DFT results

Co<sub>2</sub>O<sub>3</sub> [Pbcn] by r²SCAN+U → unit-cell volume 164.4 Å³, number of formula units Z 4, volume per atom 8.220 Å³